Computed values

At the r2SCAN+rVV10 level, NaYCd$_2$Te$_4$ [P$\bar{3}$m1] shows a volume of the conventional unit cell (8 atoms) of 264.9 Å³.
According to PBE, Ta$_5$Nb$_5$Si$_6$ [I$\bar{4}$] has a volume of the unit cell (32 atoms) of 515.6 Å³.
According to r2SCAN+rVV10, HfPtS$_2$Se$_2$ [Pm] has a cell volume V (6 atoms) of 131.8 Å³.
At the r²SCAN level, BaLaAg$_2$O$_4$ [P4/mmm] shows a unit cell volume (8 atoms) of 128.1 Å³.